Simulation summary

Mn2BiSb (space group P-6m2) | phonons alone in PBEsol, with the spins held in order, at 300 K (remark: relaxed again to a c axis 6% shorter than its try's) | phonon-limited mean free path of electrons at 300 K 7.7 nm | phonon-limited resistivity at 300 K 21.48 μΩ cm